{"formula": "K2Mg3GeAs4", "sg": "C222", "xc": "r2SCAN+rVV10", "electron effective mass [m_e]": 0.40}
{"formula": "amorphous Ga0.8Tm0.2O1.5 on GaN", "xc": "r2SCAN with hybrid band edges", "remark": "a learned potential made the glass; 4f levels left out", "hole barrier [eV]": 1.08}
{"formula": "CuPN2(100) covered by BaMg2P2(0001)", "xc": "r2SCAN+rVV10 with HSE06 band edges", "valence offset (film less substrate) [eV]": -0.06, "conduction offset (film less substrate) [eV]": -1.59}
{"formula": "c-hafnium(IV) nitride", "case": "under uniaxial strain of +3% in the [110] direction", "xc": "PET-MAD-S 1.6 (machine-learned potential)", "lowest optical phonon at the zone centre (negative if imaginary) [cm⁻¹]": 79.23}
{"formula": "Y3CBi(100) slab", "sg": "P4/mbm", "case": "film 3.4 angstroms in thickness", "xc": "v2-sregTM", "work function [eV]": 2.85}
{"formula": "Tb(0001)/MgF2(100) interface", "xc": "r2SCAN+rVV10 with HSE06 band edges", "remark": "this method failed a lab check: a barrier's change between two metals on one substrate; 4f levels left out", "electron barrier [eV]": 1.97, "hole barrier [eV]": 7.66}
{"formula": "Sc2IrIn", "sg": "P4/mmm", "xc": "Eliashberg theory (on r2SCAN's linear response, with PBEsol's spin-orbit correction)", "Sommerfeld coefficient γ in r2SCAN, with any correction for spin-orbit coupling [mJ/(mol K²)]": 6.38, "superconducting temperature by anisotropic Eliashberg theory in r2SCAN, with any correction for spin-orbit coupling [K]": 0.4, "electron-phonon coupling λ in r2SCAN, with any correction for spin-orbit coupling": 0.38, "superconducting temperature by isotropic Eliashberg theory in r2SCAN, with any correction for spin-orbit coupling [K]": 0.0, "product of λ and the phonons' mean square energy [meV²]": 121, "logarithmic mean energy of the phonons that couple in r2SCAN, with any correction for spin-orbit coupling [meV]": 11.9}
{"formula": "wolframite-type indium vanadate", "case": "indium vacancy defect, under the most favorable growth conditions for the defect", "xc": "r2SCAN with HSE06 band edges", "formation energy with Fermi level at valence band top (charge +3) [eV]": 1.26, "formation energy with Fermi level at valence band top (charge +2) [eV]": 1.51, "formation energy with Fermi level at valence band top (charge +1) [eV]": 2.75, "formation energy with Fermi level at valence band top (charge 0) [eV]": 4.56, "formation energy with Fermi level at valence band top (charge -1) [eV]": 6.25, "formation energy with Fermi level at valence band top (charge -2) [eV]": 7.34}
{"formula": "Mg4Ga5Al2", "sg": "P2/m", "xc": "r²SCAN", "elastic constant (C44) [GPa]": 22.0, "elastic constant (C55) [GPa]": 18.3, "elastic constant (C66) [GPa]": 19.5, "elastic constant (C15) [GPa]": 0.6, "elastic constant (C25) [GPa]": 0.4, "elastic constant (C35) [GPa]": -0.2}
{"formula": "CsRb2LuTe3", "sg": "C2/m", "xc": "r2SCAN+rVV10", "mean Bader basin volume (Cs) [Å³]": 42.6, "mean Bader basin volume (Rb) [Å³]": 32.5, "mean Bader basin volume (Lu) [Å³]": 18.7, "mean Bader basin volume (Te) [Å³]": 64.5}
{"formula": "Nb6MoW5", "sg": "Imm2", "xc": "HSE06", "volume [Å³/atom]": 16.6}
{"formula": "PbPuV2O8", "sg": "C2/m", "xc": "r²SCAN", "volume [Å³/atom]": 16.3}
{"formula": "Ag2S3", "sg": "C2/c", "case": "light: 405, lifetime: 1, gap: HSE06, bands: semilocal", "xc": "AMSET (on r2SCAN's bands)", "remark": "relaxed again to a b axis 11% shorter than its try's", "mobility of electrons in the cell [cm²/(V s)]": 11.7, "mobility of holes in the cell [cm²/(V s)]": 10.5}
{"formula": "BaBiGaO4", "sg": "P21/m", "xc": "r²SCAN", "electron mass (along a) [m_e]": 0.55, "electron mass (along b) [m_e]": 0.98, "electron mass (normal to the ab plane) [m_e]": 28}
{"formula": "Sn2WO5", "sg": "P21/c", "case": "for T = 600 K", "xc": "r2SCAN+rVV10", "lattice thermal conductivity within one 100 nm grain (a) [W/(m K)]": 0.93, "lattice thermal conductivity within one 100 nm grain (b) [W/(m K)]": 0.47, "lattice thermal conductivity within one 100 nm grain (c) [W/(m K)]": 1.1}
{"formula": "TiFe2P2", "sg": "P-3m1", "xc": "HSE06", "calculated band gap [eV]": 0.00}
{"formula": "ordered In0.2Al0.8As0.4P0.6", "sg": "R3m", "xc": "r2SCAN+SOC", "calculated smallest direct gap [eV]": 2.313}
{"formula": "Ca3OsN3", "sg": "Cmcm", "xc": "HSE06", "calculated least direct gap [eV]": 0.50}
{"formula": "LaPtGaN", "sg": "P4/nmm", "xc": "PET-OMAD-S (machine-learned potential)", "lowest optical phonon at the zone centre (negative if imaginary) [cm⁻¹]": 56.31}
{"formula": "Mg2Mn3O8", "sg": "C2/m", "xc": "r2SCAN+U", "mean Bader charge (Mg) [e]": 1.77, "mean Bader charge (Mn) [e]": 2.00, "mean Bader charge (O) [e]": -1.19}
{"formula": "RaBeSiO4", "sg": "Cm", "xc": "r²SCAN", "field gradient Vzz (Si) [×10²¹ V/m²]": 0.181, "field gradient's asymmetry (Si)": 0.88}
{"formula": "Hg2CdO2(SeO4)", "sg": "P-1", "xc": "r²SCAN", "distance to the next valence band [eV]": 0.28}
{"formula": "RbLiCu2(SO4)2(OH)·H2O", "sg": "Cm", "xc": "r²SCAN", "hole mass (along b) [m_e]": 33, "hole mass (at 6° from [10−1]) [m_e]": 37}
{"formula": "Fr2RaP2O6", "sg": "R-3m", "xc": "r²SCAN", "energy above hull [meV/atom]": 10, "density [g/cm³]": 6.16, "formation energy with spin-orbit coupling [eV/atom]": -2.543}
{"formula": "NiRh2Zn4", "sg": "I4/mmm", "xc": "r²SCAN", "elastic constant (C11) [GPa]": 207, "elastic constant (C12) [GPa]": 122, "elastic constant (C13) [GPa]": 128, "elastic constant (C33) [GPa]": 236, "elastic constant (C44) [GPa]": 101, "elastic constant (C66) [GPa]": 96.7}
{"formula": "rhombohedral trinickel diselenide(10-11) slab", "sg": "R32", "case": "NiSe-terminated, with Ni beneath", "xc": "r²SCAN", "tensile surface stress averaged over directions [N/m]": 1.2}
{"formula": "K2Te (potassium telluride)", "sg": "Fm-3m", "xc": "r2SCAN+rVV10", "shear modulus [GPa]": 7, "Young's modulus [GPa]": 18}
{"formula": "CaAg2Te2", "sg": "P-3m1", "case": "n-type carriers", "xc": "r2SCAN with spin–orbit coupling", "Seebeck coefficient at 600 K (doping 1e+18 per cm³) [μV/K]": -354, "Seebeck coefficient at 600 K (doping 1e+19 per cm³) [μV/K]": -172, "Seebeck coefficient at 600 K (doping 1e+20 per cm³) [μV/K]": -60}
{"formula": "Nb(S2)(P2S6)", "sg": "Cmce", "case": "n-type carriers", "xc": "HSE06 with spin–orbit coupling", "Seebeck coefficient at 900 K (doping 1e+18 per cm³) [μV/K]": -727, "Seebeck coefficient at 900 K (doping 1e+19 per cm³) [μV/K]": -529, "Seebeck coefficient at 900 K (doping 1e+20 per cm³) [μV/K]": -331, "Seebeck coefficient at 900 K (doping 1e+21 per cm³) [μV/K]": -139}
{"formula": "Tl5F3Br2(010) slab", "sg": "C2/m", "case": "film 4.3 angstroms in thickness", "xc": "HSE06", "remark": "doubtful: it includes the strain energy of another functional's geometry", "surface energy [J/m2]": 0.04}
{"formula": "Rb3GaSb2", "sg": "Ibam", "xc": "r2SCAN+rVV10", "bulk modulus [GPa]": 15}
{"formula": "Li2TlAsI6", "sg": "R-3", "case": "under uniaxial strain of -1% in the [0001] direction", "xc": "GW (G0W0@PBE)", "calculated band gap [eV]": 2.85}